DFT results

compound	space group	case	method	result
AuPdNb6	Pm-3	-	r2SCAN	elastic constant (C11) 358 GPa; elastic constant (C12) 112 GPa; elastic constant (C44) 49.3 GPa
SnYBa2O6	Fm-3m	-	HSE06	sizes of the largest moments within atomic spheres (O) 0.18 μB
Ti5Rh3	P4/mmm	-	r2SCAN	bulk modulus 178 GPa
SrMgV(PO4)2	P-1	at 600 K	r2SCAN+U	cubic forces at classical thermal displacements percent of harmonic 19; four phonon percent of heat carrying phonons scattering 21; tunnelling percent of conductivity 37
Cs2I4O11	P21/c	-	r2SCAN	electrons per atom (filled shells, Cs 5p) 6.0; band centre from the valence band top (filled shells, Cs 5p) -6.02 eV; electrons per atom (filled shells, I 5p) 2.2; band centre from the valence band top (filled shells, I 5p) -5.00 eV; electrons per atom (filled shells, O 2p) 4.9; band centre from the valence band top (filled shells, O 2p) -2.22 eV
RuLa2Si	R3m	-	r2SCAN+rVV10	calculated band gap 0.00 eV
tetragonal Nb5Ge3(110) grown on orthorhombic Mo2C(010)	-	-	r2SCAN+rVV10	work of separation 4.90 J/m²; shortest distance across 2.11 Å; contact potential -0.530 eV
Rh2LaB2O	I4/mmm	-	HSE06	formation energy -1.33 eV/atom
SnNbRh2	I4/mmm	-	r2SCAN	volume 16.1 Å³/atom
Cu2ZnSiS4	Pmn21	-	HSE06	formation energy -0.70 eV/atom
Sc3In	Pm-3m	-	the RPA on formation and cohesion (on r2SCAN's orbitals)	cohesive energy by the RPA 3.83 eV per atom
filled skutterudite CeFe4P12	Im-3	Ge on P's site, in the growth that favours it most	r2SCAN with HSE06 band edges	formation energy with Fermi level at valence band top (charge 0) 1.45 eV; formation energy with Fermi level at valence band top (charge -1) 1.46 eV
TaN(10-10) [P-6m2] grown on monoclinic Ga2O3(100)	-	-	r2SCAN+rVV10	shortest distance across 1.95 Å; interface dipole 0.68 eV
PuNaK2Br6	P21/c	-	r2SCAN+U	other spins edge below the valence band top 1.14 eV; other spins edge above the conduction band bottom 1.71 eV
HgAsP	Pna21	-	r2SCAN+rVV10	shear modulus 25 GPa; Young's modulus 65 GPa
InLa2Ge2	P4/mbm	-	r2SCAN	volume 26.6 Å³/atom